First-principles data

revPBE predicts that Ba<sub>2</sub>V<sub>4</sub>Te<sub>3</sub>O<sub>18</sub> (C2/c) (remark: it relaxed far from the starting structure) has a volume of the conventional unit cell of 1913 Å³ and a number of atoms in the cell of 108.
mBEEF gives ε-Ti<sub>2</sub>N a cell volume V of 72.96 Å³, a number of formula units Z of 2 and a volume per atom of 12.16 Å³.